Simulation summary

TlSnF7 (P21/c) by r2SCAN meta-GGA => volume of the unit cell (Z = 4) 504.0 Å³
ordered ZrSi0.5Ge0.5 (Pmmm, #47) by PW91 => volume of the unit cell (4 atoms) 76.09 Å³, volume per atom 19.02 Å³
ScY2Al2N5 (R3m, #160) by MS2 => volume of the unit cell (hexagonal axes, 30 atoms) 425.5 Å³
WRh (Pm-3m, #221) by r2SCAN meta-GGA (remark: doubtful: the cell isn't fully relaxed) => volume of the unit cell (2 atoms) 30.38 Å³, volume per atom 15.19 Å³